Computed values

TiP3N6 [C2/c]
functional: r2SCAN+rVV10
D_calc: 3.33 g cm⁻³
decomposition energy (negative if stable): 124 meV per atom
atomisation energy per atom: 5.11 eV per atom

beta-Si3N4 [P6_3/m], complex of substitutional phosphorus on the silicon site and substitutional oxygen on the nitrogen site (PSi–ON)
functional: DFT-HSE06
remark: some electrons of O_N–P_Si(-4) may be the host's own; O_N–P_Si(-4) may not be converged; the host may rearrange around O_N(-1); some electrons of P_Si(-3) may be the host's own
E_bind (O_N^{-1} + P_Si^{-3} ⇌ (O_N-P_Si)^{-4}, positive = bound): 1.13 eV

Cu deposited on CdSe (0001)
functional: DFT-r2SCAN
specific interfacial energy: 0.967 J/m2

Mo2CaO4 [Imma], substitutional chromium on the molybdenum site (CrMo), on 1 of 8 sublattice sites
functional: HISS
calculated maximum gap around the Fermi energy: 3.221 eV
calculated occupied-unoccupied gap: 3.221 eV
M_tot per cell: 0.000 μB
largest local magnetic moment (spin contribution): 2.612 μB

spinel In2CdO4, substitutional bismuth on the indium site (BiIn), on 1 of 8 sublattice sites
functional: DD-r2SCANH
calculated maximum gap around the Fermi energy: 2.268 eV
calculated occupied-unoccupied gap: 2.268 eV

V3Ni2Pd2As4 [Pm]
functional: DFT-r2SCAN
calculated energy band gap: 0.00 eV

ordered Cr2Al0.5Ga0.5 [P4/nmm]
functional: DFT-r2SCAN
calculated energy band gap: 0.00 eV

ZrMoN [P4/nmm]
functional: PBEsol+DMFT
maximum PM-phase persistent d-shell moment: 0.091 μB
max. d-shell μ_inst: 1.737 μB
m*/m_band: 1.076

ScLu3O6 [R-3]
functional: DFT-r2SCAN
remark: without LO-TO splitting
highest Γ-point phonon frequency: 659 cm^-1

PtRb2Se2 [Immm]
functional: B3LYP
calculated lowest direct bandgap: 2.912 eV

(40-3) CdTl3Br2Cl3 surface [C2/m]
functional: r2SCAN+rVV10
surface formation energy: 0.24 J/m2

InMn4Zr [F-43m], tetrahedral magnetic structure
functional: DFT-PBEsol
unit cell dimension a: 6.875 Å
D_calc: 8.702 g cm⁻³
average nearest-neighbor distance: 2.557 Å